DFT results

yttrium digermanate (No. 12), ε_biax = +2% in the (001) plane, all other strains zero by r2SCAN → calculated smallest direct gap 4.541 eV
Ba2MnV2O8(OH) (P21/m), at 300 K by r2SCAN+U → a-axis lattice thermal conductivity of a single 100 nm grain 1.1 W/mK, intragrain lattice thermal conductivity along b for a grain size of 100 nm 1.4 W/mK, c-axis lattice thermal conductivity of a single 100 nm grain 1.2 W/mK
Co4 Mn1 Sc1 (No. 216) by r2SCAN → lowest optical phonon frequency at Γ (imaginary shown as negative) 161.7 cm-1
Nb3 V2 Zr1 (No. 44) by r2SCAN → theoretical density 7.520 g/cm3, mean nearest-neighbor separation 2.703 Å, a-axis length 4.521 Å, b lattice parameter 13.94 Å, unit-cell edge length c 6.612 Å, mean separation ⟨d⟩ between vanadium and its 8 closest neighbors 2.787 Å
K2NiF4-type Ca2SiO4 (I4/mmm) by r2SCAN0 (remark: without LO-TO splitting) → highest Γ-point phonon frequency 769 cm-1
SnTaF7 (P21/m) by r2SCAN (remark: has imaginary modes; without LO-TO splitting) → highest Γ-point phonon frequency 668 cm-1
Ga1 Ni1 Pt4 (No. 65) by PBEsol → cell volume per atom 14.0 Å3/atom
HfAl4C4 (R3m) by r2SCAN → theoretical density 5.28 g/cm3, energy above the convex hull of competing phases 112 meV/atom, cohesion energy 5.99 eV/atom, D(EF) 0.25 per eV per atom
CsSrF3 (Pm-3m) by r2SCAN → low-frequency dielectric constant 23.5
Bi2 Cu1 Pt7 Sb2 (No. 139) by r2SCAN → magnitude of the Bi quadrupole coupling constant 131 MHz, highest pure quadrupole resonance frequency of bismuth 21.8 MHz, Vzz at the Sb nucleus -19.1 ×10²¹ V/m², EFG asymmetry parameter η at the Sb site 0.00, magnitude of the Sb quadrupole coupling constant 251 MHz, highest pure quadrupole resonance frequency of antimony 75.2 MHz
CeAl2Ge2 (P-3m1), (10-11) surface, 9.7 Å film by PBEsol → mean nearest-neighbor separation 2.585 Å, slab thickness d between the centres of the outermost atoms 7.148 Å, separation of the closest pair of atoms 2.444 Å
Au3 La1 Sn1 (No. 63) by r2SCAN → DOS at the Fermi level (SOC included) 0.43 per eV per atom
lanthanum disulphide (No. 62), H interstitial defect, under the most favorable growth conditions for the defect by r2SCAN with HSE06 band edges → formation energy at the VBM for charge state +1 0.08 eV, formation energy at the VBM for charge state 0 1.37 eV, formation energy at the VBM for charge state -1 2.89 eV
B4 Ca2 Co2 Rh3 (No. 69) by r2SCAN → B0 171 GPa
P42/mbc SeO2(100) on R-3c Al2O3(11-23) by r2SCAN+rVV10 with HSE06 band edges → valence-band edge of SeO2 above that of Al2O3 -3.25 eV, conduction-band edge of SeO2 above that of Al2O3 -6.43 eV
Al1 Pt3 Zn2 (No. 164) by r2SCAN → imaginary part of the dielectric constant due to interband transitions at 0.5 eV 36, imaginary part of the dielectric constant due to interband transitions at 0.75 eV 12, imaginary part of the dielectric constant due to interband transitions at 1 eV 6.9, imaginary part of the dielectric constant due to interband transitions at 1.25 eV 6.0, imaginary part of the dielectric constant due to interband transitions at 1.5 eV 6.7, imaginary part of the dielectric constant due to interband transitions at 2 eV 7.6
Br6 Ni1 Tl2 (No. 225) by r2SCAN+U+rVV10 → DOS at the Fermi level (SOC included) 0.50 per eV per atom
Pt2 S2 Se4 Zr1 (No. 8), atomically thin sheet, 4 ML by r2SCAN+D3(BJ) → cleavage energy 0.43 J m⁻²
Bi3 K4 La1 S8 (No. 166) by G0W0 with spin-orbit coupling → calculated bandgap 2.04 eV
Ag1 Ru3 Ti4 (No. 47), at the lattice parameters of Ti4Ru3Cu by r2SCAN+D3(BJ)-ATM+SOC → average DOS within approximately ±0.2 eV of the Fermi level 0.641 states/eV per atom
Co1 Hf1 Pt2 (No. 139) by PET-OMat-S (machine-learned potential) → cell volume per atom 15.5 Å3/atom
Cd1 Hg1 Te4 Zn2 (No. 82) by evGW0@PBEsol → calculated bandgap 1.23 eV
Cl8 N1 W2 (No. 2) by r2SCAN+U+rVV10 → CBM effective mass 5.60 mₑ
MnAlSiO5 (Pnnm) by HSE06 → ε_inf 3.08, optical index n 1.76, optical anisotropy Δn 0.143, normal-incidence reflectivity from ε∞ 0.075, αe 9.00 Å³ per formula unit
TiTaAl2 (Cmmm) by r2SCAN+rVV10 → average DOS within approximately ±0.2 eV of the Fermi level 0.572 states/eV per atom, mean magnitude of the group velocity on the Fermi surface 4.665 10⁵ m/s
As1 P5 Sr8 (No. 82) by r2SCAN+rVV10 → arsenic 4s occupation number per atom 1.8, centroid of the occupied As 4s PDOS (EF = 0) -9.12 eV, arsenic 4p occupation number per atom 4.8, centroid of the occupied As 4p PDOS (EF = 0) -0.92 eV, phosphorus 3p occupation number per atom 4.8, centroid of the occupied P 3p PDOS (EF = 0) -0.87 eV
K4CaCl6 (R-3c) by r2SCAN+rVV10 → cell volume per atom 28.8 Å3/atom
RbTa(PO4)2 (P-3) by r2SCAN shifted to the HSE06 gap → refractive index n (λ → ∞) 1.67, ε_inf 2.79, n at 589 nm 1.70, double refraction at long wavelengths 0.014, optical birefringence at 589 nm 0.014, Abbe number (νd) 37
Br12 La7 Ru1 (No. 148) by r2SCAN+rVV10 → energy above the convex hull 28 meV/atom, cohesion energy 4.61 eV/atom, theoretical density 4.87 g/cm3
dysprosium(III) iodate (No. 14), self-localized hole by r2SCAN → energy gain upon self-trapping 0.80 eV, level energy relative to the VBM (E − E_VBM) 2.35 eV, energy cost of the lattice distortion 1.55 eV
Cm2SiAt2 (No. 164) by r2SCAN+rVV10 → cell volume per atom 35.1 Å3/atom
sulvanite-type Cu3VTe4 (P-43m) by derived from a search for surface states (r2SCAN+rVV10) → semi-local surface gap normalised to the bulk value, Eg,surf/Eg,bulk 79 %